Computed values

compound; symmetry; method; result
Zn4CoS5; I-4; DFT-r2SCAN; "cell volume 387.0 Å³; number of atoms in the cell 20; volume per atom 19.35 Å³"
CaAgAs; P63/mmc; PET-MAD-S 1.6 (machine-learned potential); cell volume (6 atoms) 134.4 Å³
Ba4As3; I-43d; DFT-r2SCAN; "cell volume 995.1 Å³; number of atoms in the cell 28"
Mg7NiO8; Fm-3m; DFT-r2SCAN; "cell volume (64 atoms) 592.0 Å³; volume per atom 9.250 Å³"
Ba2SrTi3O9; Cmmm; MACE-MPA-0 (machine-learned potential); cell volume (Z = 2) 384.7 Å³
BaAg2SnTe3S; P1; r2SCAN+rVV10; "cell volume 250.6 Å³; number of atoms in the cell 8"
baddeleyite-type titanium dioxide; P21/c; CHGNet 0.3.0 (machine-learned potential); "cell volume (Z = 4) 122.5 Å³; volume per atom 10.21 Å³"
RuAl2; I4/mmm; r2SCAN+rVV10; cell volume (6 atoms) 81.90 Å³
WP2; Cmc21; PET-OMat-S (machine-learned potential); "cell volume 178.7 Å³; number of atoms in the cell 12"
Pt2PdSe6; P-31m; rev-vdW-DF2; cell volume (9 atoms) 187.2 Å³
SmAu6In; Fm-3m; DFT-r2SCAN; cell volume (Z = 4) 627.8 Å³
BaSr19; P4/mmm; DFT-r2SCAN; "cell volume 1155 Å³; number of formula units Z 1; volume per atom 57.76 Å³"
Cd4STe3; P3m1; DFT-r2SCAN; "cell volume (8 atoms) 261.4 Å³; volume per atom 32.68 Å³"
covellite CuS; P63/mmc; DFT-PBE; "cell volume 209.1 Å³; number of atoms in the cell 12; volume per atom 17.42 Å³"
Cs3Tl2GaO6; C2/m; DFT-r2SCAN; "cell volume 410.5 Å³; number of formula units Z 2"
YAlCO; R-3m; DFT-r2SCAN; cell volume (hexagonal axes, 24 atoms) 320.6 Å³